DFT results

r²SCAN gives Ag8GaAl2 [C2/m] an absorption of a small sphere in water (400 to 700 nm) of 19 μm²/μm³ and an absorption of a small sphere in water (700 to 1350 nm) of 2.3 μm²/μm³. PET-OMAD-S (machine-learned potential) gives ordered CdS0.75Se0.25 [#160] a formation energy of -0.61 eV/atom. r²SCAN predicts that Li2ZrO3 [#12] has a bulk modulus of 98 GPa. PET-OMat-S (machine-learned potential) gives SnGeSi4 [I-4m2] (-2.25% biaxial strain in the (001) plane) an energy relative to the unstrained cell of 9.626 meV/atom and a mean in-plane stress, positive in tension of -3.018 GPa. r²SCAN+rVV10 predicts that amorphous silicon boron lanthanum oxide (B/(Si+B+La) = 0.15, La/(Si+B+La) = 0.15) (remark: a learned potential made the glass) has a longitudinal speed of sound of 5.26 km/s and a transverse speed of sound of 3.02 km/s. r²SCAN predicts that Ir3GaSb [#129] has a magnetic moment of 0.00 μB/atom. BLYP predicts that ScCoIr2B2 [#66] has a density of states within about 0.4 eV of the Fermi level of 0.469 states/eV per atom. r²SCAN+rVV10 gives Tl4HgF4 [#87] a mean Bader basin volume (Tl) of 27.3 Å³, a mean Bader basin volume (Hg) of 34.6 Å³ and a mean Bader basin volume (F) of 13.6 Å³. r²SCAN+rVV10 predicts that Gd2Os [#139] has a largest atomic moment of 7.11 μB, a magnetisation of 0.00 T, a size of the spin polarisation at Fermi level of 0.00 % and a lead of parallel spins over the best other order of -17 meV per magnetic atom. r²SCAN gives Ca2CoAgN [#123] an elastic constant (C11) of 131 GPa, an elastic constant (C12) of 24.8 GPa, an elastic constant (C13) of 35.1 GPa, an elastic constant (C33) of 259 GPa, an elastic constant (C44) of 33.5 GPa and an elastic constant (C66) of 24.7 GPa. r²SCAN predicts that La2Pd2AsPO2 [P4mm] (at 300 K) (remark: metallic, and in good metals electrons carry most of the heat; the lattice part leaves out scattering by electrons, so may be too high) has a lattice thermal conductivity of 3.3 W/(m K), an isotopically pure lattice thermal conductivity of 3.3 W/(m K), a lattice thermal conductivity in 100 nm grains of 2.6 W/(m K), a lattice thermal diffusivity of 1.6 mm²/s, an isochoric heat capacity of 2.06 MJ/(m³ K) and a heat capacity weighted anharmonic linewidth percent of frequency of 2.9. GGA-PBEsol predicts that BaAu3Bi3 [#59] has a lowest optical vibration at Γ of 23 cm⁻¹, a highest vibration at Γ, without the longitudinal shift of 116 cm⁻¹ and a frequency of Ba in step with its own copies of 72.7 cm⁻¹. r²SCAN predicts that ordered Cs2Tl2Te2Se0.5S0.5 [#2] (biaxially strained by -1.5% in the (001) plane) has an energy relative to the unstrained cell of 1.418 meV/atom and a mean in-plane stress, positive in tension of -0.331 GPa. r²SCAN+rVV10 with HSE06 band edges predicts that P-4m2 AlGaAs2(001) [zincblende (100)] on Fm-3m SrO(100) has a valence offset (film less substrate) of 2.54 eV and a conduction offset (film less substrate) of -0.481 eV. r²SCAN gives Ca2Ag3Al [#69] a field gradient Vzz (Al) of 4.13 ×10²¹ V/m², a field gradient's asymmetry (Al) of 0.06, a quadrupole coupling size (Al) of 14.7 MHz and a highest NQR line (Al) of 4.39 MHz. r²SCAN gives Nb2Cr3Ga [#166] an elastic constant (C11) of 352 GPa, an elastic constant (C12) of 194 GPa, an elastic constant (C13) of 126 GPa, an elastic constant (C33) of 392 GPa, an elastic constant (C44) of 98.8 GPa and an elastic constant (C14) of 7.6 GPa. r²SCAN predicts that CaIrZnSn [Cmc21] has an elastic constant (C11) of 148 GPa, an elastic constant (C12) of 43.2 GPa, an elastic constant (C13) of 80.0 GPa, an elastic constant (C22) of 92.7 GPa, an elastic constant (C23) of 39.2 GPa and an elastic constant (C33) of 89.6 GPa. r²SCAN gives HgBeS2 [#31] a highest polar longitudinal frequency of 590 cm-1. r²SCAN predicts that NbAs [#62] has a phonon-limited resistivity at 300 K along the best direction in r2SCAN, with any correction for spin-orbit coupling of 47.13 μΩ cm. r²SCAN predicts that Ti3MoIr2 [#65] has a density of states within about 0.2 eV of the Fermi level of 0.369 states/eV per atom, a Drude plasma energy (mean over directions) of 3.502 eV and a resistivity times mean free path, ρλ (mean over directions) of 19.08 10⁻¹⁶ Ω m². r²SCAN+rVV10 predicts that Ca2LaAu3 [#11] (partner: MgO(001)) has a work of adhesion to MgO(001) by r2SCAN+rVV10 of 0.57 J/m². r²SCAN gives MgMo2O7 [#14] a formation energy of -2.32 eV/atom. r²SCAN+rVV10 shifted to the HSE06 gap predicts that C6H5NS4 [#14] has an onset of direct absorption at 1 per μm of 3.01 eV, a theoretical onset above band gap of 0.04 eV, an onset of direct absorption at 10 per μm of 3.03 eV, a direct absorption at 589 nm of 0.00 per μm and an efficiency of an ideal solar cell 0.5 μm thick by direct absorption of 4.4 %. r²SCAN predicts that ordered RbMg0.5Zn1.5F6 [#166] has a magnetisation of 0.088 T and a spin polarisation at Fermi level of -100 %. r²SCAN predicts that the (10-10) surface of Y3FeGa3Ge2 [#189] (outermost layer Y, subsurface Ge) has a moment within spheres of topmost atoms (Fe) of 2.22 μB. GGA-PBEsol gives ordered Sn0.5Ge0.5S0.5Se0.5 [#59] a volume of 22.5 Å³/atom. r²SCAN+rVV10 predicts that CoSeI [#59] has a volume of 23.9 Å³/atom. DD-RSH-CAM gives the O vacancy (V_O) in nordenskiöldine (CaSn(BO3)2) (remark: further charges may be stable) a transition level above valence band (+2/0) of 4.79 eV and a transition level below conduction band (+2/0) of 3.19 eV. PBEsol+SOC predicts that B2 ScCo has a theoretical band gap of 0.00 eV. Measurements on it find a band gap of 0 eV (CsCl type, a metal, no gap). r²SCAN predicts that a neutral S vacancy in V3S4 [P63/m] (site 6h at 0.36 0.31 0.25, S-rich) has a formation energy of 3.32 eV. r²SCAN gives the (1 0 0) surface of tetragonal Ta [#113] (outermost layer Ta, subsurface 2 Ta) a surface energy of 2.85 J/m2. When Ta (bcc, Im-3m) is measured, the mean surface energy is 2.9 J/m² (value for 0 K). r²SCAN+rVV10 gives ZnInAlTe2Se2 [P1] a bulk modulus of 38 GPa.